DFT results

hybrid DFT (HSE06) predicts that an I vacancy in ThNI (#129) (remark: further charges may be stable) has a transition level above valence band (+1/0) of 2.97 eV, a transition level below conduction band (+1/0) of 0.74 eV, a transition level above valence band (0/-1) of 3.58 eV and a transition level below conduction band (0/-1) of 0.13 eV.